1. AlPtY₄ (space group F4̄3m): DFT (r2SCAN) Y–Pt nearest-neighbor distance 2.84 angstrom, NN Al–Al separation 3.00 angstrom, Y–Al nearest-neighbor distance 3.32 angstrom